When AuF6HK2 (P-1, triclinic) is calculated with r2SCAN, the m_e* (DOS) is 28 m₀, the effective conduction band density of states (300 K) is 3.8e+21 cm^-3, the splitting between the lowest and second-lowest conduction bands is 2.87 eV, the m_h* is 7.1 m₀, the valence-band density-of-states effective mass is 13 m₀ and the N_v at 300 K is 1.1e+21 cm^-3.

When NZP-type calcium titanium phosphate (at T = 300 K) is calculated with r2SCAN, the 3rd-order/2nd-order force ratio in percent for thermal displacements with classical statistics is 13.

When perovskite yttrium scandate is calculated with HSE06, the theoretical energy gap is 6.37 eV. Measurements on YScO3 (amorphous) find a band gap of 6.0 eV (film).

We ran r2SCAN on the NiAl/3C-SiC(110) interface and found that its specific interface energy γ_i is 2.64 J m⁻².

We ran r2SCAN on KHC3O2 (P21/c, monoclinic) and found that its theoretical minimum vertical gap between the valence and conduction bands is 2.04 eV.

When Mn2P2Sr (I4/mmm, tetragonal) is calculated with r2SCAN, the asymptotic Curie temperature is -3390 K.

We ran r²SCAN+rVV10 on CuN12Na11O12Si12 (P1, triclinic) and found that its net spin moment is 0.00 μB per atom.

We ran r²SCAN+rVV10 on NaCl(100) grown on CdCN2(01-12) and found that its work of separation per unit area is 0.327 J m⁻², its shortest nearest-neighbor distance across the interface is 2.56 Å and its interface dipole potential is -0.0179 eV.

When BaCaN4Ti2 (P4mm, tetragonal) is calculated with r²SCAN shifted to the HSE06 gap, the refractive index in the long-wavelength limit is 2.65, the electronic dielectric constant is 7.01, the RI at 589 nm is 2.88, the birefringence in the long-wavelength limit is 0.057, the birefringence at a wavelength of 589 nm is 0.027 and the absorption threshold for vertical transitions at α = 1 μm⁻¹ is 1.95 eV.

We ran r²SCAN with HSE06 band edges on Mg on Cu's site in Cu2ZnSiTe3S (Cm) (in the growth that favours it most) and found that its defect formation energy E^f for a mid-gap Fermi level is 1.32 eV.

We ran r2SCAN on Ba2GeInPt6 (C2/m, monoclinic) and found that its reflectance trough wavelength is 740 nm and its reflectivity at the dip is 50 %.

We ran MACE-MPA-0 (machine-learned potential) on the neutral Sn vacancy in S5Sn4 (I4/m, tetragonal) (sulfur-rich, 36 atoms/cell) and found that its defect formation enthalpy ΔH_f is 0.21 eV.

We ran r2SCAN on F6GaY (Fm-3m, cubic) and found that its distance to the convex hull is 43 meV per atom, its atomization energy per atom is 5.18 eV atom⁻¹ and its ρ_calc is 3.39 g cm⁻³.

When AuIrPdZn3Zr3 (P-6, hexagonal) is calculated with r2SCAN, the Zr 4d projected DOS at the Fermi level (states/eV per Zr atom) is 0.80, the Ir 5d projected DOS at the Fermi level (states/eV per Ir atom) is 0.20, the Pd 4d projected DOS at the Fermi level (states/eV per Pd atom) is 0.12, the Au 5d projected DOS at the Fermi level (states/eV per Au atom) is 0.063 and the Zn 3d projected DOS at the Fermi level (states/eV per Zn atom) is 0.008.

When Sc2SrZn9 (R-3m, rhombohedral) is calculated with r2SCAN, the enthalpy of formation is -0.31 eV atom⁻¹.

When Ca2MgCu3Ga4 (P-4m2) is calculated with r2SCAN, the optical dielectric constant (real part, 633 nm) is -17 and the imaginary relative permittivity (2nk) at 633 nm is 14.

When CuMnSrTe3 (P21/m, monoclinic) is calculated with r²SCAN+rVV10, the DOS at E_F is 0.58 per eV per atom.

We ran LAK on CGaV2 (R3m, rhombohedral) and found that its enthalpy of formation is -0.56 eV atom⁻¹.

When Fe3RhZr2 (P63/mmc, hexagonal) is calculated with r2SCAN, the zirconium electric field gradient (V_zz) is -0.23 ×10²¹ V/m², the EFG asymmetry parameter η at the Zr site is 0.00, the magnitude of the Zr quadrupole coupling constant is 0.960 MHz, the frequency of the uppermost Zr NQR line is 0.288 MHz, the iron electric field gradient (V_zz) is -3.27 ×10²¹ V/m² and the EFG asymmetry parameter η at the Fe site is 0.37.

When ScNi on Ge(110) is calculated with r2SCAN, the specific interface energy γ_i is -0.56 J m⁻².

We ran r2SCAN on NbPdW (P4/nmm, tetragonal) and found that its Nb 4d projected DOS at the Fermi level (states/eV per Nb atom) is 0.76, its W 5d projected DOS at the Fermi level (states/eV per W atom) is 0.28 and its Pd 4d projected DOS at the Fermi level (states/eV per Pd atom) is 0.19.

We ran r2SCAN on Ag2Se2Sr (R-3m, rhombohedral) and found that its cell volume per atom is 24.1 Å³/atom.

When Ag10SSeTe4 (C2, monoclinic) (under 6 GPa pressure) is calculated with r2SCAN, the distance from Te to its farthest first-shell neighbor is 3.194 Å and the (V − V_0)/V_0 is -13.32 %.

When Ag4TeO4S (P213) (at 10 GPa) is calculated with r2SCAN, the effective mass of electrons is 0.35 m₀.

We ran r2SCAN on AuRhTa2 (P4mm, tetragonal) and found that its DOS at E_F is 0.52 per eV per atom.

When MnCuAuGa (F-43m) is calculated with r2SCAN, the DOS at E_F is 0.33 per eV per atom.

We ran r2SCAN on Cu2Sr (P6/mmm, hexagonal) and found that its strontium electric field gradient (V_zz) is -3.30 ×10²¹ V/m², its EFG asymmetry parameter η at the Sr site is 0.00, its magnitude of the Sr quadrupole coupling constant is 24.4 MHz, its frequency of the uppermost Sr NQR line is 4.06 MHz, its copper electric field gradient (V_zz) is 4.19 ×10²¹ V/m² and its EFG asymmetry parameter η at the Cu site is 0.00.

We ran HSE06 on a F dopant on an O site complexed with a Li dopant on a Be site in bromellite (beryllium oxide) and found that its E(1+/0) - E_VBM is 0.22 eV, its E_CBM - E(1+/0) is 9.35 eV, its E(0/2-) - E_VBM is 8.55 eV and its E_CBM - E(0/2-) is 1.03 eV.

We ran r2SCAN on Rb2SrPb2Se4 (C2/m) and found that its static ε_r is 11.9.

When electron carriers in Pd4Sb4TiZr2 (I-42m, tetragonal) is calculated with HSE06+SOC, the Seebeck coefficient S at T = 300 K and doping concentration 1e+18 cm⁻³ is -457 μV K⁻¹, the Seebeck coefficient S at T = 300 K and doping concentration 1e+19 cm⁻³ is -277 μV K⁻¹, the Seebeck coefficient S at T = 300 K and doping concentration 1e+20 cm⁻³ is -154 μV K⁻¹ and the Seebeck coefficient S at T = 300 K and doping concentration 1e+21 cm⁻³ is -65 μV K⁻¹.

We ran r2SCAN on CaIr3Ti2 (P4/mmm, tetragonal) and found that its reflectance trough wavelength is 470 nm and its reflectivity at the dip is 47 %.

We ran PBEsol on Ca3N3Nb (Cmcm, orthorhombic) and found that its harmonic average of the effective mass of holes over crystal directions is 0.496 m₀, its Hill-averaged shear modulus G_H is 46.64 GPa, its aggregate Young's modulus Y (VRH) is 118.4 GPa, its Hill-averaged Poisson ratio is 0.269 and its longitudinal wave speed c_L in a polycrystal is 6.373 km s⁻¹.